Simulation summary

[r2SCAN meta-GGA] CdBiBa2O6 (space group Fm-3m, cubic): unit-cell volume = 616.8 Å³, number of formula units Z = 4, volume per atom = 15.42 Å³
[DFT-LDA] La2GaScO6 (space group P4/mmm): unit-cell volume (Z = 1) = 119.8 Å³
[DFT (PBEsol)] CuAu-ordered GaAs0.5Sb0.5: unit-cell volume = 103.0 Å³, number of atoms in the cell = 4
[DFT-LDA] ordered W0.5Mo0.5O3 (space group P4/mmm, tetragonal): unit-cell volume = 108.1 Å³, number of atoms in the cell = 8